First-principles data

crystal & symmetry & method & result \\
\hline
RbHgF3 & No. 62 & r²SCAN & conventional cell volume (Z = 4) 365.4 Å³ \\
In3Ga3As4PSb & No. 6 & GGA-PBE & conventional cell volume (12 atoms) 325.6 Å³; volume per atom 27.14 Å³ \\
Hf2Au & I4/mmm & RPBE & conventional cell volume (Z = 2) 126.8 Å³; volume per atom 21.14 Å³ \\
TiCo6Si2Ge4 & No. 187 & GGA-PBE & conventional cell volume (13 atoms) 164.3 Å³ \\